DFT results

Nb2FeMnLaCa2BaO12 (Cc) by r²SCANh → volume of the conventional unit cell (80 atoms) 1017 Å³
Zn5Mg3O8 (Pm) by MACE-MPA-0 (machine-learned potential) → cell volume 196.9 Å³, number of formula units Z 1
Nb4Sb2O (P-6m2) by DFT-PBEsol → unit cell volume 127.9 Å³, number of formula units Z 1
MgZnSi2O6 (Cm) by rigid-ion Morse (force field) → volume of the unit cell 200.8 Å³, number of formula units Z 2
TaLiSiO5 (C2/c) by DFT-r2SCAN → cell volume (Z = 4) 382.4 Å³
Cd6Te5Se (P31m) by DFT-r2SCAN → unit cell volume (Z = 1) 409.7 Å³
NbInO3 (P4mm) by DFT-HSE06 → unit cell volume 82.91 Å³, number of atoms in the cell 5
Ta3TiO6 (R-3) by DFT-PBE → cell volume V (hexagonal axes) 795.6 Å³, number of formula units Z 6